Computed values

Mn₃Po₂Te [Pmmn]
functional: r2SCAN+rVV10
density: 6.55 g/cm³
energy above competing phases: 0 meV/atom
cohesive energy: 3.38 eV/atom

PbHgS [Cmme]
functional: r2SCAN+rVV10, for the best-conducting or the mean polarisation
remark: above a zero of ε1 at 1.15 eV that is too damped to count
energy of the lowest plasmon for the best-conducting or the mean polarisation: 12.01 eV

ZrGeO₄ (zirconium germanate) [Cmmm]
functional: PBEsol
lowest optical phonon at the zone centre (negative if imaginary): 122.7 cm⁻¹
mean electronic relative permittivity: 4.936
long-wavelength refractive index (mean over directions): 2.222

HfPbS₃ [Pnma]
functional: r2SCAN+rVV10
rms displacement along one axis at 298 K (Pb): 0.137 Å
rms displacement along one axis at 298 K (Hf): 0.096 Å
rms displacement along one axis at 298 K (S): 0.099 Å

LaRbCl₄ [Pnma]
functional: r2SCAN+rVV10
field gradient Vzz (Rb): -2.69 ×10²¹ V/m²
field gradient's asymmetry (Rb): 0.80
quadrupole coupling size (Rb): 8.70 MHz
highest NQR line (Rb): 4.79 MHz
field gradient Vzz (La): -3.03 ×10²¹ V/m²
field gradient's asymmetry (La): 0.83

Ba₃AsBr₂ [Immm]
functional: r2SCAN+rVV10
interband ε2 (0.5 eV): 2.5
interband ε2 (0.75 eV): 0.93
interband ε2 (1 eV): 0.42
interband ε2 (1.25 eV): 0.49
interband ε2 (1.5 eV): 0.40
interband ε2 (2 eV): 1.3

Fe₁₅Ge [Cmmm]
functional: r2SCAN with spin–orbit coupling
spin magnetisation: 2.40 T

MoLaCa₂O₆ [P1̄]
functional: r2SCAN+U
net moment: 0.00 μB per atom

CoAl₂O₄ (cobalt aluminate) [P3m1]
functional: r2SCAN+U
energy above hull: 14 meV/atom
density: 4.41 g/cm³
expt.: CoAl2O4 (Fd-3m): density = 4.37 g/cm³ (293 K)

Hf3Rh2Zn3 [P-62m]
functional: r2SCAN
states at Fermi level with spin-orbit coupling: 0.53 per eV per atom
cohesive energy with spin-orbit coupling: 4.66 eV/atom

Nb₂CoCa₂O₈ [C2/c]
functional: r2SCAN+U
Curie temperature: 0.76 K
mean field temperature: 8.9 K
Curie Weiss temperature: 8.9 K
magnon bandwidth: 3.7 meV

Ga₂Zn₄Y₃ [C2/m]
functional: r2SCAN
elastic constant (C46): -4.0 GPa